Computed values

| crystal | space group | case | theory | remark | highest optical phonon frequency at Γ [cm⁻¹] |
|---|---|---|---|---|---|
| O2RbSc | P63/mmc | -2% strain applied along the [1-100] axis | HSE06 | without LO-TO splitting | 620 |
| Au3In2Pd3 | Pmmm | - | PBEsol | without LO-TO splitting | 180 |
| Gd3MoO7 | P212121 | - | r2SCAN+U | without LO-TO splitting | 836 |
| FeSi-type ruthenium monosilicide | - | -3% strain applied along the [001] axis | CHGNet 0.3.0 (machine-learned potential) | without LO-TO splitting | 187 |
| ClHLi2 | R-3m | - | WC | without LO-TO splitting | 750 |
| Au2BaMgO8V2 | P-3 | at the lattice parameters of BaMgAg2V2O8 | PBEsol | without LO-TO splitting | 869 |
| wurtzite-derived Mg2N3P | - | +2% isotropic strain within the (100) plane | r2SCAN | without LO-TO splitting | 989 |
| N3YZr2 | P-3m1 | - | HSE06 | without LO-TO splitting | 501 |
| cadmium peroxide (CdO2) | Pa-3 | at the lattice parameters of ZnO2 | HSE06 | without LO-TO splitting | 1132 |
| Ir2S4Zn | Fd-3m | - | r2SCAN | without LO-TO splitting | 404 |
| MgRb2S4Si | I-42m | - | r2SCAN | without LO-TO splitting | 509 |
| Au2CuSn | P4/mmm | - | PBEsol | without LO-TO splitting | 147 |